DFT-r2SCAN run on ZrCuSn [No. 194] finished: absolute value of the nuclear quadrupole coupling constant of copper = 2.98 MHz, highest ν_NQR(Cu) = 1.49 MHz, principal EFG component V_zz at the Sn site = 8.41 ×10²¹ V/m², EFG asymmetry parameter η at the Sn site = 0.00
DFT-r2SCAN run on RuRh2Ga4 [No. 139] finished: enthalpy of formation = -0.55 eV atom⁻¹
DFT-r2SCAN run on ScTa5C6 [No. 12] finished: 44 component of the elastic stiffness tensor in Voigt notation = 253 GPa, 55 component of the elastic stiffness tensor in Voigt notation = 251 GPa, 66 component of the elastic stiffness tensor in Voigt notation = 225 GPa, 15 component of the elastic stiffness tensor in Voigt notation = -38.8 GPa, 25 component of the elastic stiffness tensor in Voigt notation = 41.4 GPa, 35 component of the elastic stiffness tensor in Voigt notation = 0.4 GPa
DFT-r2SCAN run on SrRh3BAs [No. 63] finished: calculated band gap = 0.00 eV
r2SCAN+SOC run on SnFe3Ge2 [No. 191] finished: magnetization M = 1.10 μB/atom
DFT-r2SCAN run on LiNbO3-type LiTaO3, -3% uniaxial deformation along [0001] finished: E_strained − E_unstrained = 7.072 meV atom⁻¹, stress along the uniaxial loading direction (positive for tension) = -7.097 GPa
r2SCAN and r2SCAN+rVV10 run on Dy3NTe3 [No. 14] finished: highest polar longitudinal optical phonon frequency = 586 cm⁻¹
r2SCAN+rVV10 run on BaPdScSe3 [No. 62] finished: Ba 5d contribution to N(E_F) in states per eV per Ba atom = 0.078, Pd 4d contribution to N(E_F) in states per eV per Pd atom = 0.71, Sc 3d contribution to N(E_F) in states per eV per Sc atom = 0.11, Se 4p contribution to N(E_F) in states per eV per Se atom = 0.27